C<sub>7</sub>H<sub>5</sub>NSSe [P2<sub>1</sub>/c] by HSE -> calculated direct gap E<sub>g</sub>^dir 3.27 eV, calculated energy gap including spin-orbit interaction 3.23 eV
CrCl [I4/mmm] by HSE -> calculated direct gap E<sub>g</sub>^dir 1.86 eV
Co<sub>3</sub>Ta<sub>4</sub>Se<sub>12</sub> [P-1] by HSE -> calculated direct gap E<sub>g</sub>^dir 0.39 eV, calculated energy gap including spin-orbit interaction 0.36 eV
orthorhombic perovskite LaInO<sub>3</sub> by HSE -> calculated direct gap E<sub>g</sub>^dir 4.34 eV, calculated energy gap including spin-orbit interaction 4.34 eV, ρ 7.16 g/cm3, energy above the convex hull of competing phases -15 meV/atom
Tb<sub>2</sub>TeS<sub>2</sub> [Immm] by HSE (remark: 4f levels left out) -> calculated direct gap E<sub>g</sub>^dir 2.99 eV
ReI3 [P21/m] by HSE -> calculated direct gap E<sub>g</sub>^dir 1.35 eV, calculated energy gap including spin-orbit interaction 1.27 eV, calculated spin-orbit-corrected direct band-gap energy 1.27 eV
NpTeI [Pmmn] by HSE -> calculated direct gap E<sub>g</sub>^dir 1.88 eV
BaSr<sub>2</sub>(PO<sub>4</sub>)<sub>2</sub> [R-3m] by HSE -> calculated direct gap E<sub>g</sub>^dir 7.54 eV, calculated energy gap including spin-orbit interaction 7.36 eV